Simulation summary

| Crystal | Symmetry | System | Theory | 50% thermal conductivity accumulation frequency at 100 nm grain size [cm⁻¹] | 90% thermal conductivity accumulation frequency at 100 nm grain size [cm⁻¹] |
|---|---|---|---|---|---|
| As₃Be₂Ge₂P | C2, monoclinic | at 300 kelvin | DFT-r2SCAN | 89 | 160 |